We ran PBEsol on Mg2SnGeN4 in Pc (remark: doubtful: two programs disagree under PBEsol) and found that its ΔHf is -0.55 eV/atom.

When W2MnCo3Ga2 in I4mm is calculated with MACE-MPA-0 (machine-learned potential), the ΔHf is -0.12 eV/atom.